{"formula": "Ir₅Sn₇", "sg": "I4mm", "xc": "PBEsol with spin–orbit coupling", "Drude plasma energy [eV]": 2.4, "root mean square electron velocity on the Fermi surface [×10⁶ m/s]": 0.29, "electron–phonon coupling-weighted log-average phonon energy ħω_log [meV]": 11, "Allen–Dynes root-mean-square phonon frequency ω_2 [meV]": 14, "λ⟨(ħω)²⟩ [meV²]": 98, "phonon energy at which the cumulative electron-phonon coupling λ(ω) reaches half its total [meV]": 12}
{"formula": "BZr₂", "sg": "R-3m", "xc": "DFT (r2SCAN)", "shortest B–B bond length [Å]": 1.85, "first-neighbor distance r(Zr–B) [Å]": 2.52, "shortest Zr–Zr bond length [Å]": 3.14}
{"formula": "BaK₂SiTe₄", "sg": "I-42m", "xc": "r²SCAN+rVV10 shifted to the HSE06 gap", "calculated blueshift of the absorption onset from the bandgap [eV]": 0.99, "energy at which direct absorption first reaches 10 per micrometre [eV]": 3.08, "direct absorption coefficient at 589 nm [per μm]": 0.036, "limiting efficiency of a 0.5-micrometre-thick solar cell based on the direct absorption spectrum [%]": 6.8}
{"formula": "AlNO₂Zn₂(1 0 0)", "sg": "Cmc2₁", "case": "t_film = 14.2 Å", "xc": "r²SCAN+D3(BJ)-ATM", "surface ionisation energy [eV]": 5.79}
{"formula": "Sr3SSe2", "sg": "P-3m1", "xc": "hybrid DFT (HSE06)", "enthalpy of formation [eV atom⁻¹]": -2.28}
{"formula": "Nd₂Zn₁₇", "sg": "R-3m", "xc": "DFT (r2SCAN)", "shear modulus μ [GPa]": 63.0, "Young's modulus [GPa]": 154, "Poisson coefficient": 0.22, "theoretical density [g cm⁻³]": 7.71, "bulk modulus (K) [GPa]": 92.0, "A^U": 0.03}
{"formula": "Sr4Mn3O8Cl2", "sg": "I4/mmm", "case": "at 600 K", "xc": "r²SCAN+U+rVV10", "median mean free path of heat-carrying phonons [nm]": 7.8, "median v_g (heat carriers) [km/s]": 3.1, "median τ of heat-carrying phonons [ps]": 2.6}
{"formula": "Co₂InTi", "sg": "P4/mmm", "xc": "DFT (r2SCAN)", "bulk elastic modulus [GPa]": 138}
{"formula": "Ge₃La₂Mn", "sg": "Pmm2", "xc": "DFT (r2SCAN)", "second-order elastic constant C44 [GPa]": 40.5, "second-order elastic constant C55 [GPa]": 51.0, "second-order elastic constant C66 [GPa]": 44.0}
{"formula": "CoIr₂Nb", "sg": "Amm2", "xc": "DFT (r2SCAN)", "volume dependence of the magnetic moment, ∂ln m/∂ln V": 2.16, "bulk modulus (K) [GPa]": 279}
{"formula": "NbAg4", "sg": "I4/m", "xc": "WC", "electronic density of states near the Fermi level (within about 0.2 eV) [states/eV per atom]": 1.006}
{"formula": "cubic Laves phase Co₂Sc", "xc": "DFT (r2SCAN)", "largest atomic magnetic moment [Bohr magnetons]": 1.53, "magnetic polarization J [T]": 0.60, "magnitude of the spin polarisation P at the Fermi energy [%]": 61, "energy of the lowest non-ferromagnetic order relative to the ferromagnetic state [meV per magnetic atom]": 72}
{"formula": "Fd-3m Si(110) on Pnna BiNbO4(010)", "xc": "r²SCAN+rVV10", "interfacial work of separation [J m-2]": 1.20, "minimum interfacial distance [Å]": 1.65, "potential step due to the interface dipole [eV]": 2.13}
{"formula": "BaC₂N₄Zn", "sg": "Pbca", "xc": "DFT (r2SCAN)", "density-of-states mass of conduction electrons [m_e]": 1.1, "N_C (300 K) [cm^-3]": 2.7e+19, "energy separation between the two lowest conduction bands [eV]": 0.05, "effective mass of a hole (m*_h) [m_e]": 5.4, "valence-band density-of-states effective mass [m_e]": 6.7, "effective valence band density of states (300 K) [cm^-3]": 4.3e+20}
{"formula": "CaCl₂H₂O₂Sr", "sg": "P3m1", "xc": "DFT (r2SCAN)", "enthalpy of formation [eV atom⁻¹]": -2.34}
{"formula": "RbTi2Br9", "sg": "P2/c", "case": "Nb on Ti's site", "xc": "r²SCAN+rVV10 with HSE06 band edges", "photoluminescence linewidth at 300 K for recombination of a valence-band hole with the defect in charge state 0 [eV]": 0.38}
{"formula": "cubic cobalt diselenide", "sg": "Pa-3", "xc": "OFR2", "m_spin(Co) [Bohr magnetons]": 0.93}
{"formula": "Al₁₀Rh₂Y", "sg": "Cmcm", "xc": "DFT (r2SCAN)", "V/N [Å3/atom]": 16.0}
{"formula": "Al₅Cu₆", "sg": "Cm", "xc": "DFT (r2SCAN)", "bulk elastic modulus [GPa]": 130}
{"formula": "rhombohedral diindium trioxide", "case": "substitutional magnesium on the indium site (Mg_In)", "xc": "r²SCAN with HSE06 band edges", "remark": "further charges may be stable", "zero-phonon energy for electron capture at a centre of charge 0 [eV]": 1.72, "relaxation energy for electron capture in charge state 0 [eV]": 1.01, "⟨ħω⟩ (e⁻ capture, initial q = 0) [meV]": 43, "lower bound on the Huang–Rhys factor S for electron capture in charge state 0": 23.4, "classical barrier for nonradiative electron capture in the 0 charge state [eV]": 0.12, "luminescence peak if a centre of charge 0 captures an electron radiatively [eV]": 0.70}
{"formula": "CuAu-ordered InGaP2", "sg": "P-4m2", "case": "P on Ga's site", "xc": "r²SCAN with HSE06 band edges", "full width at half maximum of the emission band at 300 K for electron capture at charge +2 [eV]": 0.31}
{"formula": "chalcopyrite As₂BeSi", "case": "silicon vacancy (V_Si), in the growth environment that most promotes this defect", "xc": "r²SCAN with HSE06 band edges", "remark": "further charges may be stable", "formation energy for E_F in the middle of the band gap [eV]": 2.43}
{"formula": "HfO₄Sn", "sg": "P2/c", "xc": "DFT (r2SCAN)", "enthalpy of formation [eV atom⁻¹]": -2.81}
{"formula": "La2RhPt7Ge", "sg": "Amm2", "xc": "DFT (r2SCAN)", "first-neighbor distance r(Pt–Ge) [Å]": 2.35, "first-neighbor distance r(Rh–Ge) [Å]": 2.49, "shortest Pt–Pt bond length [Å]": 2.66, "first-neighbor distance r(La–Pt) [Å]": 3.07}
{"formula": "Ba9In3O2", "sg": "P-3m1", "xc": "DFT (r2SCAN)", "density of states at the Fermi level [per eV per atom]": 0.95}
{"formula": "CaCo₂Sn₂", "sg": "I4/mmm", "xc": "DFT (r2SCAN)", "c33 [GPa]": 137.3, "c44 [GPa]": 37.19, "ν (Hill average)": 0.297, "v_L (polycrystal) [km/s]": 4.586, "isotropic aggregate V_S [km/s]": 2.465, "elastic Debye temperature θ_D [K]": 303.3}
{"formula": "CoNi₉Rh₂", "sg": "P4/mmm", "xc": "DFT (r2SCAN)", "enthalpy of formation [eV atom⁻¹]": 0.01}
{"formula": "divanadium pentoxide", "sg": "C2/m", "xc": "r²SCAN+rVV10", "theoretical density [g cm⁻³]": 3.46, "crystal binding energy relative to isolated atoms [eV atom⁻¹]": 5.90, "observed": "V2O5 (Pmmn): density = 3370 kg/m³ (298 K), cohesive energy = 5.56 eV per atom"}
{"formula": "LaAuAl2", "sg": "Cmcm", "xc": "DFT (r2SCAN)", "Bader partial charge averaged over La sites [e]": 1.35, "Bader partial charge averaged over Au sites [e]": -2.51, "Bader partial charge averaged over Al sites [e]": 0.58}
{"formula": "Cr₄Mg₃O₂₄P₆", "sg": "P-1", "xc": "r²SCAN+U", "E(VB) − E(VB−1) in the spin channel of the valence-band maximum [eV]": 0.03}
{"formula": "half-Heusler HfPdSn", "xc": "PET-MAD-S 1.6 (machine-learned potential)", "lowest Γ-point phonon frequency excluding acoustic modes (imaginary reported as negative) [cm-1]": 150.4}
{"formula": "BrCl₃Rb₄", "sg": "Cmmm", "xc": "r²SCAN+rVV10", "energy above hull (E_hull) [meV atom⁻¹]": 8, "crystal binding energy relative to isolated atoms [eV atom⁻¹]": 3.29, "theoretical density [g cm⁻³]": 3.02}